crystal  space group  case  functional  result  measured
MnNbO$_3$  P$\bar{1}$, no. 2  at T = 300 K  r²SCAN+U  lattice heat conductivity 6.9 W/mK; lattice thermal conductivity without isotope scattering 6.9 W/mK; lattice thermal conductivity at a grain size of 100 nm 4.5 W/mK; lattice heat diffusivity 2.5 mm²/s; volumetric heat capacity at constant volume 2.77 MJ/(m³ K); specific-heat-weighted anharmonic phonon linewidth in percent of frequency 2.4  -
LiTaTeO$_6$  R3, no. 146  at T = 600 K  DFT (r2SCAN)  phonon thermal conductivity along the a axis 5.6 W/mK; lattice thermal conductivity along [010] 5.6 W/mK; κ$_L$ along c 7.8 W/mK  -
Cu$_2$InAlSeS$_3$  P1, no. 1  at T = 300 K  DFT (r2SCAN)  lattice heat conductivity 5.6 W/mK; lattice thermal conductivity without isotope scattering 5.6 W/mK; lattice thermal conductivity at a grain size of 100 nm 2.3 W/mK; lattice heat diffusivity 3.1 mm²/s; volumetric heat capacity at constant volume 1.83 MJ/(m³ K); specific-heat-weighted anharmonic phonon linewidth in percent of frequency 3.5  -
Cu$_2$MgCr$_4$S$_8$  R$\bar{3}$m, no. 166  at T = 300 K  DFT (r2SCAN)  lattice heat conductivity 2.8 W/mK; lattice thermal conductivity without isotope scattering 2.8 W/mK; lattice thermal conductivity at a grain size of 100 nm 2.0 W/mK; lattice heat diffusivity 1.3 mm²/s; volumetric heat capacity at constant volume 2.19 MJ/(m³ K); specific-heat-weighted anharmonic phonon linewidth in percent of frequency 3.4  -
In7AlP8  F-43m  at 600 K  r²SCAN+rVV10  lattice heat conductivity 14 W/mK; lattice thermal conductivity without isotope scattering 14 W/mK; lattice thermal conductivity at a grain size of 100 nm 5.4 W/mK; lattice heat diffusivity 8.8 mm²/s; volumetric heat capacity at constant volume 1.62 MJ/(m³ K); specific-heat-weighted anharmonic phonon linewidth in percent of frequency 1.1  -
MnTiTeO$_6$  P$\bar{3}$1c, no. 163  at T = 300 K  r²SCAN+U  phonon thermal conductivity along the a axis 6.2 W/mK; lattice thermal conductivity along [010] 6.2 W/mK; κ$_L$ along c 3.9 W/mK  -
Ge$_2$P$_2$S$_6$  P2$_1$/c, no. 14  at T = 300 K  DFT (r2SCAN)  phonon thermal conductivity along the a axis 2.8 W/mK; lattice thermal conductivity along [010] 0.95 W/mK; κ$_L$ along c 1.7 W/mK  -
anorpiment (As$_2$S$_3$)  P$\bar{1}$, no. 2  at T = 300 K  r²SCAN+rVV10  phonon thermal conductivity along the a axis 2.0 W/mK; lattice thermal conductivity along [010] 1.6 W/mK; κ$_L$ along c 0.79 W/mK  As2S3 (amorphous): thermal conductivity 0.16 W/(m K) (283 K); As2S3 (amorphous, glass): thermal conductivity 0.17 W/(m K)
Ba$_3$Rh$_2$MoO$_9$  P6$_3$/mmc, no. 194  at T = 600 K  DFT (r2SCAN)  phonon thermal conductivity along the a axis 2.3 W/mK; lattice thermal conductivity along [010] 2.3 W/mK; κ$_L$ along c 2.6 W/mK  -
HfZrO$_4$  P2$_1$/c, no. 14  at T = 600 K  DFT (r2SCAN)  phonon thermal conductivity along the a axis 6.6 W/mK; lattice thermal conductivity along [010] 6.0 W/mK; κ$_L$ along c 7.2 W/mK  -
Ga$_2$CrS$_4$  P$\bar{1}$, no. 2  at T = 300 K  r²SCAN+rVV10  phonon thermal conductivity along the a axis 14 W/mK; lattice thermal conductivity along [010] 12 W/mK; κ$_L$ along c 2.0 W/mK  -
CsZr$_2$(AsO$_4$)$_3$  R$\bar{3}$c, no. 167  at T = 300 K  DFT (r2SCAN)  phonon thermal conductivity along the a axis 1.3 W/mK; lattice thermal conductivity along [010] 1.3 W/mK  -